{"formula": "FeCo2Si", "sg": "#123", "xc": "PBEsol", "conventional cell volume [Å³]": 42.80, "number of formula units Z": 1, "volume per atom [Å³]": 10.70}